Calculated properties

## cubic KF (100) on orthorhombic Rb2PtS2 (001)
r2SCAN+rVV10 results
separation work: 0.436 J m-2
closest atomic contact across the interface: 2.85 angstrom
interface dipole: 1.46 eV

## rhombohedral Ca2AsI (0001) on rhombohedral Sb2Te3 (0001)
r2SCAN+rVV10 results
separation work: 0.163 J m-2
closest atomic contact across the interface: 3.98 angstrom
interface dipole: -0.190 eV

## I4/m Nb4N5(100) on Pnnm CuSe2(101)
r2SCAN+rVV10 results
separation work: 1.75 J m-2
closest atomic contact across the interface: 2.52 angstrom
work function difference (Nb4N5 minus CuSe2): -2.06 eV

## cubic RuAl (110) on trigonal SrMg2As2 (0001), lattice match 3
r2SCAN+rVV10 results
remark: this method failed a lab check: work of separation
separation work: 1.61 J m-2

## cubic SrCl2 (111) on hexagonal Al5C3N (0001)
r2SCAN+rVV10 results
separation work: 0.274 J m-2
closest atomic contact across the interface: 2.71 angstrom
interface dipole: -0.221 eV

## cubic Cu (110) on hexagonal Zr2N2S (10-10)
r2SCAN+rVV10 results
remark: this method failed a lab check: work of separation
separation work: 1.52 J m-2

## R-3m RbYS2(10-14) on F-43m TiCoSb(110)
r2SCAN+rVV10 results
separation work: 0.837 J m-2
closest atomic contact across the interface: 2.42 angstrom
interface dipole: -1.37 eV

## TiO2 (100) (P42/mnm) on rhombohedral Bi2Te3 (0001)
r2SCAN+rVV10 results
separation work: 0.212 J m-2
closest atomic contact across the interface: 3.11 angstrom
interface dipole: 0.152 eV